Simulation summary

According to r²SCAN, spinel Dy2CdS4 has a volume of the conventional unit cell (56 atoms) of 1417 Å³.
At the PBEsol level, NiPtBi3 [P21/m, No. 11] shows a unit cell volume of 228.3 Å³ and a number of atoms in the cell of 10.
According to r²SCAN, Zn2Sn2As3N [C2] has a cell volume of 346.7 Å³ and a number of atoms in the cell of 16.
At the PBEsol level, NaAg3Li4S4 [P-43m] shows a volume of the conventional unit cell (Z = 1) of 213.6 Å³.
At the HSE06 level, CsHI2 [I4/mcm, No. 140] shows a volume of the unit cell of 705.7 Å³ and a number of atoms in the cell of 16.
According to r²SCAN, β-NbPt3 has a volume of the unit cell of 250.4 Å³ and a number of atoms in the cell of 16.
According to r²SCAN, NaSc24Sb6N21 [P-31m] has a unit cell volume (Z = 1) of 752.4 Å³.
According to r²SCAN, CuAgO [Cmcm, No. 63] has a unit-cell volume of 164.4 Å³, a number of atoms in the cell of 12 and a volume per atom of 13.70 Å³.
At the PBE level, WMoN2 [P63/mmc] shows a unit-cell volume (8 atoms) of 81.30 Å³ and a volume per atom of 10.16 Å³.
According to r²SCAN, In2B2PSb3 [P-4m2] has a unit cell volume (8 atoms) of 190.3 Å³.
According to rev-vdW-DF2, monoclinic InSe has a unit cell volume (8 atoms) of 213.7 Å³.
According to PET-OMat-S (machine-learned potential), La2Ni2Sn [P4/mbm, No. 127] has a volume of the unit cell (Z = 2) of 225.2 Å³ and a volume per atom of 22.52 Å³.